Simulation summary

compound; symmetry; functional; result
Cs3Ag2ScF9; P-3m1; r²SCAN; "field gradient Vzz (Ag) -0.18 ×10²¹ V/m²; field gradient's asymmetry (Ag) 0.00; field gradient Vzz (Sc) 0.30 ×10²¹ V/m²; field gradient's asymmetry (Sc) 0.00; quadrupole coupling size (Sc) 1.59 MHz; highest NQR line (Sc) 0.341 MHz"
rhombohedral RbNa2NpI6; R3, No. 146; r²SCAN+U; "field gradient Vzz (Rb) 1.21 ×10²¹ V/m²; field gradient's asymmetry (Rb) 0.00; quadrupole coupling size (Rb) 3.91 MHz; highest NQR line (Rb) 1.96 MHz"
orthorhombic Na2PuO4; Pbam, No. 55; r²SCAN+U; "field gradient Vzz (Na) -0.65 ×10²¹ V/m²; field gradient's asymmetry (Na) 0.48; quadrupole coupling size (Na) 1.65 MHz; highest NQR line (Na) 0.854 MHz"
orthorhombic Pd3AuSn; Cmcm, No. 63; r²SCAN; "field gradient Vzz (Sn) -10.4 ×10²¹ V/m²; field gradient's asymmetry (Sn) 0.61"
hexagonal LaRh6Si3Sb; P-6m2, No. 187; r²SCAN; "field gradient Vzz (Sb) 2.90 ×10²¹ V/m²; field gradient's asymmetry (Sb) 0.00; quadrupole coupling size (Sb) 38.1 MHz; highest NQR line (Sb) 11.4 MHz"
rhombohedral Nd7MnBr12; R-3, No. 148; r²SCAN+rVV10; "field gradient Vzz (Mn) 1.26 ×10²¹ V/m²; field gradient's asymmetry (Mn) 0.00; quadrupole coupling size (Mn) 10.0 MHz; highest NQR line (Mn) 3.01 MHz"
monoclinic GaTe; C2/m, No. 12; r²SCAN+rVV10; "field gradient Vzz (Ga) -8.04 ×10²¹ V/m²; field gradient's asymmetry (Ga) 0.13; quadrupole coupling size (Ga) 33.2 MHz; highest NQR line (Ga) 16.7 MHz; field gradient Vzz (Te) -9.66 ×10²¹ V/m²; field gradient's asymmetry (Te) 0.62"
orthorhombic HfTa2Si; Cmcm, No. 63; r²SCAN; "field gradient Vzz (Hf) -9.63 ×10²¹ V/m²; field gradient's asymmetry (Hf) 0.03; quadrupole coupling size (Hf) 785 MHz; highest NQR line (Hf) 168 MHz; field gradient Vzz (Ta) 15.7 ×10²¹ V/m²; field gradient's asymmetry (Ta) 0.67"
MgTaPd4; C2/m; r²SCAN; "field gradient Vzz (Mg) 0.89 ×10²¹ V/m²; field gradient's asymmetry (Mg) 0.87; quadrupole coupling size (Mg) 4.28 MHz; highest NQR line (Mg) 1.16 MHz; field gradient Vzz (Ta) -3.13 ×10²¹ V/m²; field gradient's asymmetry (Ta) 0.08"
monoclinic CsCrP2O2Se4S; C2, No. 5; r²SCAN+rVV10; "field gradient Vzz (Cs) 6.37 ×10²¹ V/m²; field gradient's asymmetry (Cs) 0.45; quadrupole coupling size (Cs) 0.528 MHz; highest NQR line (Cs) 0.111 MHz; field gradient Vzz (Cr) -3.97 ×10²¹ V/m²; field gradient's asymmetry (Cr) 0.55"
monoclinic Cs2RbInO3; C2/m, No. 12; r²SCAN+rVV10; "field gradient Vzz (Rb) -6.83 ×10²¹ V/m²; field gradient's asymmetry (Rb) 0.32; quadrupole coupling size (Rb) 22.1 MHz; highest NQR line (Rb) 11.2 MHz; field gradient Vzz (In) 15.0 ×10²¹ V/m²; field gradient's asymmetry (In) 0.07"
tetragonal PdAg4Au4; I4/mmm, No. 139; r²SCAN; "field gradient Vzz (Pd) -1.67 ×10²¹ V/m²; field gradient's asymmetry (Pd) 0.00; quadrupole coupling size (Pd) 26.6 MHz; highest NQR line (Pd) 7.98 MHz; field gradient Vzz (Ag) -0.74 ×10²¹ V/m²; field gradient's asymmetry (Ag) 0.68"
orthorhombic Rb2Tl2Cl5; Ima2, No. 46; r²SCAN+rVV10; "field gradient Vzz (Rb) -0.99 ×10²¹ V/m²; field gradient's asymmetry (Rb) 0.75; quadrupole coupling size (Rb) 3.20 MHz; highest NQR line (Rb) 1.74 MHz"
rhombohedral SrIrAs2; R-3m, No. 166; r²SCAN; "field gradient Vzz (Sr) 1.64 ×10²¹ V/m²; field gradient's asymmetry (Sr) 0.00; quadrupole coupling size (Sr) 12.1 MHz; highest NQR line (Sr) 2.01 MHz; field gradient Vzz (As) 3.47 ×10²¹ V/m²; field gradient's asymmetry (As) 0.00"
Ca2CuAg3; Fmmm; r²SCAN; "field gradient Vzz (Cu) 3.50 ×10²¹ V/m²; field gradient's asymmetry (Cu) 0.00; quadrupole coupling size (Cu) 18.6 MHz; highest NQR line (Cu) 9.30 MHz"
zircon LuVO4; -; r²SCAN; "field gradient Vzz (Lu) 13.3 ×10²¹ V/m²; field gradient's asymmetry (Lu) 0.00; quadrupole coupling size (Lu) 1120 MHz; highest NQR line (Lu) 240 MHz; field gradient Vzz (V) -3.65 ×10²¹ V/m²; field gradient's asymmetry (V) 0.00"
orthorhombic HfCoAs; Pnma, No. 62; r²SCAN; "field gradient Vzz (Hf) -10.3 ×10²¹ V/m²; field gradient's asymmetry (Hf) 0.30; quadrupole coupling size (Hf) 837 MHz; highest NQR line (Hf) 178 MHz; field gradient Vzz (Co) 1.71 ×10²¹ V/m²; field gradient's asymmetry (Co) 0.17"
cubic CuCoMn4S8; F-43m, No. 216; r²SCAN; "field gradient Vzz (Cu) 0.00 ×10²¹ V/m²; field gradient Vzz (Co) 0.00 ×10²¹ V/m²; field gradient Vzz (Mn) -0.14 ×10²¹ V/m²; field gradient's asymmetry (Mn) 0.00; quadrupole coupling size (Mn) 1.09 MHz; highest NQR line (Mn) 0.328 MHz"
hexagonal Sc6RhAs2; P-62m, No. 189; r²SCAN; "field gradient Vzz (Rh) 10.2 ×10²¹ V/m²; field gradient's asymmetry (Rh) 0.00; field gradient Vzz (As) -0.25 ×10²¹ V/m²; field gradient's asymmetry (As) 0.00; quadrupole coupling size (As) 1.90 MHz; highest NQR line (As) 0.952 MHz"
trigonal Ac3Al2MoO9; P-3m1, No. 164; r²SCAN+U; "field gradient Vzz (Al) 0.093 ×10²¹ V/m²; field gradient's asymmetry (Al) 0.02; quadrupole coupling size (Al) 0.331 MHz; highest NQR line (Al) 0.099 MHz; field gradient Vzz (Mo) -1.28 ×10²¹ V/m²; field gradient's asymmetry (Mo) 0.05"
hexagonal PbS; P6_3/m, No. 176; r²SCAN+rVV10; "field gradient Vzz (Pb) -22.2 ×10²¹ V/m²; field gradient's asymmetry (Pb) 0.19; field gradient Vzz (S) 5.59 ×10²¹ V/m²; field gradient's asymmetry (S) 0.79; quadrupole coupling size (S) 9.38 MHz; highest NQR line (S) 5.16 MHz"
trigonal Li4V2F9; P-3c1, No. 165; r²SCAN+U; "field gradient Vzz (V) 5.08 ×10²¹ V/m²; field gradient's asymmetry (V) 0.00; quadrupole coupling size (V) 6.39 MHz; highest NQR line (V) 1.37 MHz"
orthorhombic Na4CoAuO5; Cmcm, No. 63; r²SCAN+U; "field gradient Vzz (Co) 14.9 ×10²¹ V/m²; field gradient's asymmetry (Co) 0.07; quadrupole coupling size (Co) 151 MHz; highest NQR line (Co) 32.3 MHz"
cubic Cs2NaCmAt6; Fm-3m, No. 225; r²SCAN+rVV10; "field gradient Vzz (Cs) 0.00 ×10²¹ V/m²; field gradient Vzz (Na) 0.00 ×10²¹ V/m²; field gradient Vzz (At) 25.7 ×10²¹ V/m²; field gradient's asymmetry (At) 0.00"